With r²SCAN, we obtain for orthorhombic MgSeO₄ (magnesium selenate) (Cmce, #64) a vibrational entropy S_vib at T = 50 K of 6.6 J/(mol K), a vibrational entropy S_vib at T = 100 K of 27.6 J/(mol K), a vibrational entropy S_vib at T = 200 K of 74.4 J/(mol K), a vibrational entropy S_vib at T = 298 K of 113.4 J/(mol K), a vibrational entropy S_vib at T = 600 K of 199.2 J/(mol K) and a vibrational entropy S_vib at T = 1000 K of 270.6 J/(mol K). With r²SCAN, we obtain for orthorhombic CaPdGa₂ (Cmcm, #63) an E_hull of 6 meV/atom, an E_coh of 3.67 eV/atom, a density of states at the Fermi level of 0.41 per eV per atom, a Sommerfeld parameter γ from the bare DOS at EF of 3.92 mJ/(mol K²) and a crystallographic density Dx of 6.26 g/cm³. With PBEsol+DMFT, we obtain for Ba3SrNi2Bi2O12 (P-4m2) a coefficient of the T-linear term in the electronic heat capacity of 7.32 mJ/(mol K²). With r²SCAN, we obtain for tetragonal NbRhPdCu (I4̄m2, #119) an E_hull of 0.0 meV/atom, an E_coh of 5.34 eV/atom, a density of states at the Fermi level of 0.44 per eV per atom, a Sommerfeld parameter γ from the bare DOS at EF of 4.20 mJ/(mol K²) and a crystallographic density Dx of 10.58 g/cm³. Calculations on Bi2S3 (R-3m) with r2SCAN+rVV10 yield a Cv(50 K) of 46.5 J/(mol K), a Cv(100 K) of 84.5 J/(mol K), a Cv(200 K) of 111.5 J/(mol K), a Cv(298 K) of 118.5 J/(mol K), a Cv(600 K) of 123.0 J/(mol K) and a Cv(1000 K) of 124.0 J/(mol K). When Bi2S3 (Pnma) is measured, the heat capacity is 30.4 cal/(mol K) (284 to 372 K, constant value given for the range). With PBEsol+DMFT, we obtain for TaTiSi (Fmmm) a coefficient of the T-linear term in the electronic heat capacity of 4.827 mJ/(mol K²). Calculations on monoclinic K₃Np₂ZrS₆ (C2/m, #12) with r2SCAN+rVV10 yield an E_hull of 23 meV/atom, an E_coh of 4.95 eV/atom, a density of states at the Fermi level of 0.30 per eV per atom, a Sommerfeld parameter γ from the bare DOS at EF of 8.4 mJ/(mol K²), a crystallographic density Dx of 4.77 g/cm³ and an E_form (SOC) of -1.835 eV/atom. Calculations on tetragonal Zr₂Ta₃NbN₂ (P4mm, #99) ((001) in-plane biaxial strain of -1.6%) with PBEsol+DMFT yield a coefficient of the T-linear term in the electronic heat capacity of 11.128 mJ/(mol K²). Calculations on monoclinic CuAsO₄ (C2/m, #12) with r2SCAN+rVV10 yield a Cv(50 K) of 11.4 J/(mol K), a Cv(100 K) of 33.6 J/(mol K), a Cv(200 K) of 75.0 J/(mol K), a Cv(298 K) of 102.6 J/(mol K), a Cv(600 K) of 134.4 J/(mol K) and a Cv(1000 K) of 144.0 J/(mol K). With r²SCAN, we obtain for tetragonal AgCuOTe (P4/nmm, #129) an E_hull of 177 meV/atom, an E_coh of 3.24 eV/atom, a density of states at the Fermi level of 0.35 per eV per atom, a Sommerfeld parameter γ from the bare DOS at EF of 3.28 mJ/(mol K²), a crystallographic density Dx of 6.69 g/cm³ and an E_form (SOC) of -0.272 eV/atom. Calculations on orthorhombic K₃MoO(SH)S₃ (Pmn2₁, #31) with r2SCAN+rVV10 yield a vibrational entropy S_vib at T = 50 K of 44 J/(mol K), a vibrational entropy S_vib at T = 100 K of 121 J/(mol K), a vibrational entropy S_vib at T = 200 K of 239 J/(mol K), a vibrational entropy S_vib at T = 298 K of 321 J/(mol K), a vibrational entropy S_vib at T = 600 K of 478 J/(mol K) and a vibrational entropy S_vib at T = 1000 K of 600 J/(mol K). Calculations on orthorhombic Ag₂CdSnSe₂S₂ (Fmm2, #42) with r2SCAN+rVV10 yield a vibrational entropy S_vib at T = 50 K of 76.8 J/(mol K), a vibrational entropy S_vib at T = 100 K of 153.6 J/(mol K), a vibrational entropy S_vib at T = 200 K of 264.0 J/(mol K), a vibrational entropy S_vib at T = 298 K of 336.8 J/(mol K), a vibrational entropy S_vib at T = 600 K of 472.0 J/(mol K) and a vibrational entropy S_vib at T = 1000 K of 573.6 J/(mol K). With r²SCAN, we obtain for Ti6C4Bi (Cmcm) an E_hull of 62 meV/atom, an E_coh of 6.32 eV/atom, a density of states at the Fermi level of 0.31 per eV per atom, a Sommerfeld parameter γ from the bare DOS at EF of 7.9 mJ/(mol K²), a crystallographic density Dx of 6.44 g/cm³ and an E_form (SOC) of -0.778 eV/atom. Calculations on tetragonal MnNiRh₁₄ (P4/mmm, #123) with r²SCAN yield an E_hull of 27 meV/atom, an E_coh of 5.29 eV/atom, a density of states at the Fermi level of 1.21 per eV per atom, a Sommerfeld parameter γ from the bare DOS at EF of 45.6 mJ/(mol K²) and a crystallographic density Dx of 11.88 g/cm³. Calculations on tetragonal La₂TiPt₄Sn₃ (P4̄m2, #115) with r²SCAN yield an E_hull of 82 meV/atom, an E_coh of 5.48 eV/atom, a density of states at the Fermi level of 0.60 per eV per atom, a Sommerfeld parameter γ from the bare DOS at EF of 14.2 mJ/(mol K²), a crystallographic density Dx of 10.93 g/cm³ and an E_form (SOC) of -0.959 eV/atom. With r²SCAN, we obtain for orthorhombic LaSn₅ (Immm, #71) an E_hull of 36 meV/atom, an E_coh of 3.71 eV/atom, a density of states at the Fermi level of 0.49 per eV per atom, a Sommerfeld parameter γ from the bare DOS at EF of 6.84 mJ/(mol K²), a crystallographic density Dx of 7.14 g/cm³ and an E_form (SOC) of -0.339 eV/atom.